Simulation summary

TlRbO$_{2}$ (R$\bar{3}$m, rhombohedral) by DFT-r2SCAN → m$_{h}$* (ab plane) 1.6 m_0, hole mass parallel to the c-axis 4.3 m_0
clinopyroxene ZnSiO$_{3}$, aluminum incorporated on the silicon sublattice, in the growth that favours it most by r2SCAN with HSE06 band edges (remark: further charges may be stable) → charge-state +1 formation energy (E$_{F}$ at the VB maximum) 2.29 eV, charge-state 0 formation energy (E$_{F}$ at the VB maximum) 1.99 eV, charge-state -1 formation energy (E$_{F}$ at the VB maximum) 3.65 eV
Zn$_{2}$PtHf$_{3}$ (P$\bar{3}$m1, trigonal) by DFT-HSE06 → mean atomic volume 18.2 Å³ per atom
Ni$_{5}$Fe$_{2}$ (C2/c, monoclinic) by DFT-r2SCAN → bulk elastic modulus 199 GPa
FeFrSe$_{2}$ (C2/c, monoclinic) by r2SCAN+rVV10 → energy above the ground-state hull 0.0 meV atom⁻¹, volumetric mass density 5.48 g/cc, SOC-corrected formation energy -0.943 eV atom⁻¹
Au2(Se2O5)(SeO3)2 (C2/c) by DFT-r2SCAN → hole mass along the b-axis 2.6 m_0, hole eff. mass (14° from bc-plane normal) 12 m_0, m$_{h}$ at 14° to [001] 39 m_0
VMgSiO$_{5}$ (P1, triclinic) by r2SCAN+U → C24 10.7 GPa, C25 7.0 GPa, C26 -41.1 GPa, C34 5.5 GPa, C35 23.1 GPa, C36 -16.5 GPa
Al$_{4}$PAsSb$_{2}$ (Cm, monoclinic), -1.5% uniaxial strain along [001] by DFT-HSE06 → unit-cell edge length a 13.77 angstrom, b lattice parameter 4.167 angstrom, lattice constant c 7.088 angstrom, volumetric mass density 3.795 g/cc, mean nearest-neighbour distance 2.463 angstrom, min. As–1NN distance 2.434 angstrom
largely disordered PbSc on Al$_{2}$O$_{3}$, interfacial oxygen 4.5 nm⁻² by r2SCAN with HSE06 band edges (remark: a learned potential made the glass; doubtful) → Schottky barrier to the valence band 4.512 eV
Al$_{4}$Cu$_{2}$Rh (Cmmm, orthorhombic) by DFT-r2SCAN → bulk elastic modulus 142 GPa
NpBaNaCl$_{6}$ (P$\bar{3}$1c, trigonal) by r2SCAN+rVV10 → net magnetization 0.00 μB per atom
Al$_{2}$BaGeS$_{6}$ (P1, triclinic) by DFT-r2SCAN → high-frequency relative permittivity 4.86, ionic dielectric constant ε$_{ion}$ 7.74, optical index n 2.20, n$_{max}$ − n$_{min}$ 0.072, reflectivity below the band gap 0.141, electronic polarizability α$_{e}$ 31.6 Å³ per formula unit
InCo$_{2}$Hf$_{2}$, (100)-oriented slab, about 7 Å thick (on the ordered crystal's own axes), with Ir for the outermost Co by DFT-PBEsol → near-Fermi-level density of states (DOS, window half-width ≈ 0.2 eV) 0.760 states/eV per atom
Cu$_{2}$Cs$_{3}$I$_{5}$ (Pnma, orthorhombic) by r2SCAN+SOC → valence-band spin splitting Δ$_{v}$ 0.00 meV, spin-splitting parameter α of the valence band 0.00 eV Å, spin splitting of the conduction band 0.00 meV, conduction band spin splitting parameter α$_{c}$ 0.00 eV Å
GaMg$_{2}$As (R$\bar{3}$m, rhombohedral) by DFT-r2SCAN → As quadrupolar coupling constant C$_{Q}$ (absolute value) 26.2 MHz, frequency of the uppermost As NQR line 13.1 MHz
MgLaKS$_{3}$ (Pnma, orthorhombic) by r2SCAN+rVV10 → energy above the ground-state hull 41 meV atom⁻¹, energy of cohesion 4.69 eV atom⁻¹, volumetric mass density 3.30 g/cc
InBiO$_{4}$ (Cmmm, orthorhombic) by DFT-HSE06 → HSE06 Fermi surface complexity factor for electrons 1, HSE06 conduction-band effective mass in the light-mass direction 0.13 m_0, m$_{e}$* (HSE06, heaviest direction) 0.20 m_0, assured HSE06 conduction-band complexity factor 1, assured DOS mass m$_{d}$* for electrons from HSE06 0.15 m_0
Ba$_{5}$Sb$_{2}$O$_{11}$ (C2/c, monoclinic) by DFT-r2SCAN → electron DOS mass m$_{de}$ 0.99 m_0, conduction-band effective DOS at room temperature 2.5e+19 cm^-3, energy separation between the two lowest conduction bands 0.20 eV, hole effective mass m$_{p}$* 5.3 m_0, hole DOS mass m$_{dh}$ 6.1 m_0, valence-band effective DOS at room temperature 3.8e+20 cm^-3
InMnSi (Pnma, orthorhombic) by DFT-PBEsol (remark: doubtful: the gap is so narrow that the bands may be inverted) → hole effective mass m$_{h}$* harmonically averaged over directions 2.852 m_0
Rb3AuSi4 (Pmmn) by DFT-r2SCAN → calculated band gap 1.02 eV
(021)-oriented CoLaB$_{3}$O$_{7}$ surface (Cmme, orthorhombic), top layer O, then 2 Co and, on the other side, top layer BO$_{3}$, then B by r2SCAN+U → avg. surface energy γ$_{s}$ 1.28 J/m², empty surface state depth below E$_{C}$ 0.39 eV, tensile surface stress averaged over both faces and all in-plane directions 0.3 N/m
AlIn$_{2}$Se$_{4}$ (I$\bar{4}$2m, tetragonal) by r2SCAN+rVV10 → intraband plasma frequency 3.04 eV, square root of the mean-square Fermi velocity 5.44 ×10⁵ m/s, ρλ 31.3 ×10⁻¹⁶ Ω m², plasma frequency along the direction where it is lowest 1.96 eV, ω$_{p}$,max 3.46 eV, resistivity × MFP along the best axis 26.1 ×10⁻¹⁶ Ω m²
CoYSm (Immm, orthorhombic), -0.5% biaxial strain in the (100) plane by PBEsol+DMFT → maximum long-time d-shell magnetic moment in the paramagnetic phase 0.156 Bohr magnetons, maximum short-time (τ = 0) d-shell moment 1.424 Bohr magnetons, QP mass enhancement 1.139
SiSSe (P222$_{1}$, orthorhombic) by MACE-MPA-0+D3(BJ) (machine-learned potential) → mean atomic volume 23.3 Å³ per atom